Q: What does r2SCAN+rVV10 give for ErGaF<sub>6</sub> in Fm-3m, #225?
A: The formation energy from the elements is -3.70 eV atom⁻¹.

Q: What does r2SCAN with HSE06 band edges give for interstitial H in SrS<sub>2</sub> in I4/mcm, #140 (under the most favorable growth conditions for the defect)?
A: The midgap formation energy is 1.09 eV.

Task: estimate the r2SCAN with spin–orbit coupling result for electrons in InGa3N4 in P3m1.
Answer: 600 K Seebeck coefficient when doped to 1e+18 carriers per cubic centimeter -337 uV/K, 600 K Seebeck coefficient when doped to 1e+19 carriers per cubic centimeter -157 uV/K and 600 K Seebeck coefficient when doped to 1e+20 carriers per cubic centimeter -50 uV/K

Q: What does r2SCAN with spin–orbit coupling give for Mn<sub>2</sub>MoAl in Fm-3m, #225?
A: The spin part of the magnetisation is 1.07 T.

Q: What does r2SCAN+rVV10 give for ordered CdTe<sub>0.25</sub>Se<sub>0.75</sub> in Pmm2, #25?
A: The mean atomic volume is 29.9 Å³/atom.

Task: estimate the r2SCAN+rVV10 result for Ag<sub>3</sub>InAl<sub>2</sub>Se<sub>6</sub> in I-4, #82.
Answer: V<sub>zz</sub>(In) -1.34 ×10²¹ V/m², EFG asymmetry parameter η at the In site 0.76, magnitude of the In quadrupole coupling constant 25.1 MHz and In NQR frequency ν<sub>NQR</sub> (highest line) 3.98 MHz

Task: estimate the GGA-PBEsol result for Hg<sub>3</sub>SnSeTe<sub>3</sub> in R3m, #160.
Answer: min. optical phonon freq. at Γ (imag. as negative) 17.02 1/cm

Task: estimate the r2SCAN+rVV10 result for K<sub>3</sub>Ce<sub>3</sub>TiS<sub>8</sub> in R-3m, #166.
Answer: mean atomic volume 28.0 Å³/atom